Q: What does r2SCAN+rVV10 give for Hf3Te2 (No. 139)?
A: The total magnetic moment per formula unit is 0.00 μB.

Q: What does DFT-r2SCAN give for LaNdThAl6 (P-3m1) (remark: 4f moments left out)?
A: The net moment per formula unit is 0.00 μB.